When InCu5 (space group C2/m) is calculated with DFT (r2SCAN), the cell volume is 156.7 Å³ and the number of atoms in the cell is 12. When Ti2Cs2O5 (space group C2/m) is calculated with HSEsol, the cell volume (Z = 2) is 311.9 Å³.